Simulation summary

With PET-OMat-S (machine-learned potential), we obtain for Zn2PbCs2Se3S in Cm, #8 a cell volume (Z = 2) of 562.0 Å³ and a volume per atom of 31.22 Å³.
With PET-OMAD-S (machine-learned potential), we obtain for WRuCN in Pmn21, #31 a cell volume of 81.29 Å³ and a number of atoms in the cell of 8.
Calculations on Ba3Al3N5 in P-1 with r2SCAN+rVV10 yield a cell volume of 353.3 Å³ and a number of atoms in the cell of 22.
With AM05, we obtain for hexagonal zinc sulfide a cell volume (Z = 2) of 77.62 Å³.
With OFR2, we obtain for RhZrAs in P4/nmm, #129 a cell volume (6 atoms) of 117.9 Å³ and a volume per atom of 19.66 Å³.
Calculations on TaInAg2O5 in P4mm, #99 with PBE yield a cell volume of 135.0 Å³ and a number of formula units Z of 1.
Calculations on SrCa3Se8 in P2 with PBEsol yield a cell volume of 307.0 Å³ and a number of formula units Z of 1.
With SevenNet-l3i5 (machine-learned potential), we obtain for Ni2CoMo2Si4 in P-3m1, #164 a cell volume of 125.7 Å³ and a number of formula units Z of 1.
With PET-OMat-S (machine-learned potential), we obtain for V2BiScO8 in I-4m2, #119 a cell volume of 324.8 Å³ and a number of formula units Z of 2.
With MACE-MPA-0 (machine-learned potential), we obtain for Fe2CaP2 in I4/mmm, #139 (remark: doubtful: it relaxed to a cell whose proportions differ from the given one's by over 8%) a cell volume of 147.8 Å³ and a number of formula units Z of 2.
With r2SCAN, we obtain for La2O in P4/mmm, #123 a cell volume (3 atoms) of 69.24 Å³.
With PBEsol, we obtain for SiSSe in Cc, #9 a cell volume (12 atoms) of 283.7 Å³.
Calculations on Ca4Sn6AlZn in P1 with PBEsol yield a cell volume (12 atoms) of 307.8 Å³.
With PBEsol, we obtain for Ti3TaC2N2 in P-6m2, #187 a cell volume of 79.37 Å³ and a number of atoms in the cell of 8.
With r2SCAN, we obtain for Cs2MgH4 in I4/mmm a cell volume of 372.4 Å³ and a number of atoms in the cell of 14.
Calculations on Cu2AlTi in P4mm, #99 with PBEsol yield a cell volume (Z = 1) of 53.71 Å³.
Calculations on HfCuTlS3 in Pnma, #62 with r2SCAN yield a cell volume of 534.7 Å³ and a number of formula units Z of 4.
Calculations on tungsten trisulfide in Pm-3m, #221 with GFN1-xTB (tight binding) yield a cell volume (4 atoms) of 101.6 Å³.
Calculations on scandium aluminate in P21/m, #11 with LDA yield a cell volume (Z = 2) of 114.7 Å³ and a volume per atom of 11.47 Å³.
With rVV10, we obtain for LaNi2Ge2 in I4/mmm a cell volume (Z = 2) of 180.3 Å³.
Calculations on SnCoFeNb2Sb in R3m, #160 with r2SCAN+rVV10 yield a cell volume (hexagonal axes, 18 atoms) of 309.8 Å³.
With r2SCAN+rVV10, we obtain for CuCsSbSe3 in P21/m, #11 a cell volume (12 atoms) of 352.8 Å³ and a volume per atom of 29.40 Å³.
With r2SCAN, we obtain for InNaCs2Br6 in Fm-3m, #225 a cell volume of 1395 Å³, a number of formula units Z of 4 and a volume per atom of 34.87 Å³.
Calculations on TiRhZn in P-3m1 with PBEsol yield a cell volume (Z = 2) of 85.03 Å³ and a volume per atom of 14.17 Å³.
With PBEsol, we obtain for Ga3Hf5 in P4/mmm, #123 a cell volume of 150.6 Å³, a number of atoms in the cell of 8 and a volume per atom of 18.83 Å³.
With r2SCAN, we obtain for Ni2Pt3Fe in P-1, #2 a cell volume (12 atoms) of 161.9 Å³.
Calculations on Ti5Si2C3 MAX phase with r2SCAN yield a cell volume (hexagonal axes) of 370.5 Å³ and a number of formula units Z of 3.
With HSE06, we obtain for CsRbPbCd2Se4 in Cm a cell volume (Z = 2) of 591.8 Å³ and a volume per atom of 32.88 Å³.
With r2SCAN, we obtain for Ni4Be4P in R3m a cell volume (hexagonal axes) of 257.9 Å³, a number of formula units Z of 3 and a volume per atom of 9.550 Å³.
Calculations on Ti10Ga3Sb3 in Fmm2 with r2SCAN yield a cell volume (Z = 4) of 1107 Å³.
Calculations on AlBAsSb in Pmm2 with SCAN yield a cell volume (Z = 1) of 82.78 Å³.
Calculations on VLi2F6 in R-3, #148 with r2SCAN+U+rVV10 yield a cell volume (hexagonal axes, 27 atoms) of 295.1 Å³ and a volume per atom of 10.93 Å³.